DFT results

Li3Pa3ZrSe8 in R-3m by DFT (r2SCAN) -> unit cell volume (hexagonal axes, 45 atoms) 1108 Å³
AlHf3N4 in Pm-3m by r²SCAN+rVV10 -> unit cell volume (8 atoms) 88.64 Å³
TiZrO4 in Pc by DFT-PBEsol -> unit cell volume 130.2 Å³, number of formula units Z 2, volume per atom 10.85 Å³
Li2PdS2 in C2/m by r²SCAN+rVV10 -> unit cell volume (10 atoms) 167.8 Å³
Zn16Ti7SnO32 in C2 by r²SCANh -> unit cell volume (Z = 2) 1211 Å³
Sr2Ca3Zn2 in C2/m by r²SCAN+D3(BJ)-ATM -> unit cell volume (14 atoms) 502.5 Å³
Bi3HfGe6O18 in P1 by DFT (r2SCAN) -> unit cell volume 421.1 Å³, number of atoms in the cell 28, volume per atom 15.04 Å³
K2Ru4As3P in Amm2 by hybrid DFT (HSE06) -> unit cell volume 427.1 Å³, number of formula units Z 2, volume per atom 21.35 Å³
CsF2 in I4/mmm by r²SCAN+SOC -> unit cell volume (6 atoms) 125.9 Å³, volume per atom 20.98 Å³
BaPt5 in P6/mmm by rSCAN -> unit cell volume (Z = 1) 116.6 Å³, volume per atom 19.43 Å³
Mg2Cd4TeSSe4 in C2/m by hybrid DFT (HSE06) -> unit cell volume (24 atoms) 543.1 Å³, volume per atom 22.63 Å³
m-hafnium oxide by PBE+D3(BJ) -> unit cell volume 139.5 Å³, number of formula units Z 4
HgCdBe2Te4 in I-4 by r²SCAN+rVV10 -> unit cell volume 443.5 Å³, number of atoms in the cell 16, volume per atom 27.72 Å³
MgCdZn2O4 in Pm by MACE-MPA-0 (machine-learned potential) -> unit cell volume 107.1 Å³, number of atoms in the cell 8
Mg2ScPd3 in P4/mmm by DFT-PBEsol -> unit cell volume 97.46 Å³, number of atoms in the cell 6
VPdCuP2 in Pnma by r²SCAN+rVV10 -> unit cell volume 275.6 Å³, number of atoms in the cell 20, volume per atom 13.78 Å³